First-principles data

InGa2ScN4 [P3m1] was studied in PBE, where its volume of the conventional unit cell equals 108.5 Å³ and its number of atoms in the cell equals 8.
Within SG4, hexagonal AlIn3B8 [P6/mmm, hexagonal] is found to have a cell volume of 130.1 Å³, a number of formula units Z of 1 and a volume per atom of 10.84 Å³.
Within PBEsol, rhombohedral PbLa2SnO6 [R3, rhombohedral] is found to have a conventional cell volume (hexagonal axes) of 977.0 Å³ and a number of formula units Z of 6.
Within PET-OMAD-S (machine-learned potential), Ba3Li [Fm-3m] is found to have a conventional cell volume (16 atoms) of 761.7 Å³.
tetragonal InCuBa2O3S [P4/nmm, tetragonal] was studied in SCAN+rVV10 (remark: doubtful: the cell isn't fully relaxed), where its conventional cell volume equals 280.7 Å³ and its number of formula units Z equals 2.
Within PBEsol, Cs6TaNbPo8 [P-43m] is found to have a unit cell volume of 774.6 Å³ and a number of formula units Z of 1.
Within SevenNet-l3i5 (machine-learned potential), rhombohedral Bi2SnMg [R3m, rhombohedral] is found to have a unit cell volume (hexagonal axes, 12 atoms) of 477.5 Å³.
Within SevenNet-0 (machine-learned potential), face-centered cubic molybdenum is found to have a cell volume V of 64.71 Å³ and a number of atoms in the cell of 4.